CsHS in P21/m by hybrid DFT (HSE06) → cell volume V (6 atoms) 190.9 Å³
In₂ScLaO₆ in P-3m1 by MACE-MPA-0+D3(BJ) (machine-learned potential) → cell volume V 144.5 Å³, number of atoms in the cell 10
Zr2Rh3Si in R-3m by N12 → cell volume V (hexagonal axes, 18 atoms) 283.1 Å³
SrO (strontium monoxide) in R-3m by DFT (r2SCAN) → cell volume V (hexagonal axes) 306.4 Å³, number of atoms in the cell 18
Sc4Sb2PTe in P4/mmm by DFT (PBEsol) → cell volume V 183.0 Å³, number of formula units Z 1, volume per atom 22.88 Å³
MnKO₂ in I-42d by DFT (r2SCAN) → cell volume V (16 atoms) 231.5 Å³
LuNiAl2 in Cmcm by SevenNet-l3i5 (machine-learned potential) → cell volume V 273.4 Å³, number of formula units Z 4
Si3C2Ge in Cm by DFT (PBEsol) → cell volume V (24 atoms) 315.5 Å³
AgOF in P-1 by DFT (r2SCAN) → cell volume V 89.82 Å³, number of formula units Z 2
alpha-quartz silicon(IV) oxide by vdW-DF-cx → cell volume V 106.2 Å³, number of formula units Z 3
CuNaS in Cmme by hybrid DFT (HSE06) → cell volume V 227.8 Å³, number of atoms in the cell 12
Ca3Ni20Ge6 in Fm-3m by DFT (r2SCAN) → cell volume V (Z = 4) 1537 Å³
KAgAlGaS4 in I-4 by hybrid DFT (HSE06) → cell volume V (16 atoms) 381.5 Å³, volume per atom 23.84 Å³
BaZn3Al4 in P4/mmm by r2SCAN+SOC → cell volume V 161.5 Å³, number of formula units Z 1
GaIr₃YGd in R3m by DFT (r2SCAN) → cell volume V (hexagonal axes, 18 atoms) 322.8 Å³
SnPbSb₂Te₂ in P3m1 by r2SCAN+rVV10 → cell volume V (Z = 1) 196.1 Å³
Ru₂YEr in Fm-3m by DFT (r2SCAN) → cell volume V (16 atoms) 306.1 Å³
In₂MgGe in P4/mmm by DFT (r2SCAN) → cell volume V (Z = 1) 89.16 Å³
SnSrCs₂GeSe₄ in Cm by SevenNet-0 (machine-learned potential) → cell volume V 644.1 Å³, number of formula units Z 2
Cd₂GeSe₄ in Ama2 by DFT (r2SCAN) → cell volume V (Z = 4) 787.1 Å³
Ga₂AlInP₃As in Pm by DFT (PBEsol) → cell volume V 176.6 Å³, number of formula units Z 1
Ti₃HfN₂ in Amm2 by PET-MAD-S 1.6 (machine-learned potential) → cell volume V (12 atoms) 156.7 Å³
orthorhombic lutetium orthoaluminate by hybrid DFT (HSE06) → cell volume V (20 atoms) 198.6 Å³, volume per atom 9.930 Å³
rock-salt cobaltous oxide in Fm-3m by r2SCAN+U → cell volume V (Z = 4) 77.36 Å³, volume per atom 9.670 Å³